First-principles data

Compound & System & Functional & Conductivity effective mass m*_a (300 K) [m0] & m*_cond (∥ c, 300 K) [m0] \\
\hline
2H-stannic sulfide & mobile holes (h⁺) & PBEsol on HSE06 bands + spin-orbit coupling & 4.7 & 0.63 \\